- chalcopyrite zinc silicon arsenide (I-42d, no. 122): ensemble Monte Carlo (on r2SCAN's valleys corrected by HSE06) electron drift velocity at 100 kV/cm 0.78 10⁷ cm/s